Calculated properties

PBEsol, with the gap widened to HSE06's predicts that AgCd₂AlSe₄ (I-42m, No. 121) has an ε∞ (scissor-corrected to the HSE06 gap) of 6.1 and a static dielectric constant ε0 with a scissor correction to the HSE06 gap of 9.4.

PBEsol, with the gap widened to HSE06's gives Zn₂SnS₄ (I-42m, No. 121) an ε∞ (scissor-corrected to the HSE06 gap) of 5.5 and a static dielectric constant ε0 with a scissor correction to the HSE06 gap of 8.6.